DFT results

| compound | space group | functional | remark | result |
|---|---|---|---|---|
| cubic NbScCa₂O₆ | #225 | SevenNet-l3i5 (machine-learned potential) | - | unit cell volume (40 atoms) 532.4 Å³; volume per atom 13.31 Å³ |
| monoclinic Sb₂TeS₂ | #12 | r2SCAN+rVV10 | - | unit cell volume 603.4 Å³; number of formula units Z 4 |
| hexagonal Ru₃ThB₂ | #191 | DFT (r2SCAN) | - | cell volume V (Z = 1) 81.00 Å³ |
| hexagonal Sr₃BPO₃ | #194 | MACE-MPA-0 (machine-learned potential) | - | volume of the unit cell (16 atoms) 305.2 Å³ |
| 1T-PtSe2 | P-3m1 | DFT (LDA) | doubtful: it relaxed to a cell whose proportions differ from the given one's by over 8% | unit cell volume (Z = 1) 57.89 Å³; volume per atom 19.30 Å³ |
| Sr7Ge5N4 | P21/m | r2SCAN+rVV10 | - | unit cell volume (32 atoms) 731.5 Å³ |
| orthorhombic AgSbS | #62 | r2SCAN+rVV10 | - | volume of the unit cell 319.1 Å³; number of formula units Z 4; volume per atom 26.59 Å³ |
| rhombohedral Cr₂AlCoO₆ | #146 | r2SCAN+U | - | cell volume (hexagonal axes, Z = 3) 274.5 Å³ |
| orthorhombic Ti₂SiGeO₈ | #71 | SevenNet-l3i5 (machine-learned potential) | - | volume of the unit cell 234.8 Å³; number of formula units Z 2; volume per atom 9.784 Å³ |
| monoclinic HfSi₅N₈ | #6 | PET-MAD-S 1.6+D3(BJ) (machine-learned potential) | - | unit cell volume 158.3 Å³; number of formula units Z 1 |
| orthorhombic Ni₃Pt₅ | #65 | MACE-MPA-0 (machine-learned potential) | - | unit cell volume 225.2 Å³; number of formula units Z 2 |
| Ta4NbMo3 | Pmmm | DFT (r2SCAN) | - | volume of the conventional unit cell (8 atoms) 135.7 Å³ |
| Na3MoO4Cl | P4/nmm | DFT (PBE) | - | conventional cell volume 311.4 Å³; number of atoms in the cell 18 |
| orthorhombic V₂Ta₁₀O₇ | #65 | DFT (PBE) | - | volume of the unit cell (38 atoms) 509.6 Å³ |
| monoclinic HgMg₂SeTe₂ | #8 | DFT (r2SCAN) | - | unit-cell volume (Z = 2) 381.3 Å³ |
| triclinic Nb₄AgCu₃O₁₂ | #1 | DFT (PBEsol) | - | unit-cell volume 222.9 Å³; number of atoms in the cell 20 |
| orthorhombic gallium monoxide (GaO) | #44 | DFT (r2SCAN) | - | cell volume V 122.4 Å³; number of formula units Z 4 |
| arsenopyrite-type RuSbS | - | DFT (r2SCAN) | - | cell volume (Z = 4) 221.8 Å³ |
| orthorhombic Ga₄SeS₃ | #65 | DFT (PBEsol) | - | volume of the conventional unit cell (16 atoms) 289.2 Å³ |
| cubic Ir₃Cr | #221 | DFT (r2SCAN) | - | conventional cell volume 55.12 Å³; number of atoms in the cell 4; volume per atom 13.78 Å³ |
| rhombohedral Sn₂Pd₃Mg₂ | #160 | DFT (PBEsol) | - | cell volume (hexagonal axes, Z = 3) 380.9 Å³; volume per atom 18.14 Å³ |
| tetragonal Ga₃RhBa | #107 | MACE-MPA-0 (machine-learned potential) | - | unit cell volume (10 atoms) 222.9 Å³ |
| trigonal In₂Zn₃N₄ | #156 | DFT (r2SCAN) | - | unit cell volume 1020 Å³; number of formula units Z 8 |
| cubic La₄SbBi₃ | #221 | DFT (PBE) | - | conventional cell volume (8 atoms) 291.1 Å³; volume per atom 36.39 Å³ |
| titanium dioxide(B) | - | DFT (PBEsol) | - | volume of the unit cell 283.9 Å³; number of formula units Z 8 |
| SiC | P63/mmc | non-SCC DFTB (tight binding) | - | unit cell volume 46.02 Å³; number of formula units Z 2 |
| monoclinic Ti₂SSe₃ | #6 | BEEF-vdW | - | cell volume V 138.8 Å³; number of formula units Z 1 |
| matlockite-type lead fluorobromide | - | OFR2 | - | unit cell volume (6 atoms) 130.1 Å³ |
| monoclinic Sc₃PTe | #11 | DFT (PBEsol) | - | unit cell volume 209.6 Å³; number of formula units Z 2 |
| tetragonal V₂BiLuO₈ | #82 | DFT (r2SCAN) | - | unit-cell volume (Z = 2) 289.4 Å³; volume per atom 12.06 Å³ |
| orthorhombic RhW | #51 | DFT (r2SCAN) | - | volume of the conventional unit cell 58.73 Å³; number of formula units Z 2 |
| rhombohedral ZrAl₂CaO₆ | #146 | MACE-MPA-0+D3(BJ) (machine-learned potential) | - | unit cell volume (hexagonal axes, Z = 3) 306.5 Å³; volume per atom 10.22 Å³ |